According to r2SCAN-L, triclinic Ge$_{4}$S$_{3}$Se (space group P1) (remark: doubtful: it includes the strain energy of another functional's geometry) has an energy relative to the Cm ordering of -0.454 meV/atom.